{"formula": "LiBaH3", "sg": "Pm-3m", "case": "ion: H, by: vacancy, directions: 1", "xc": "a search for hops corrected in HSE06 (with a learned potential, which alone relaxed some or all structures)", "migration barrier for H by vacancies along the easiest path, by HSE06 [eV]": 0.32}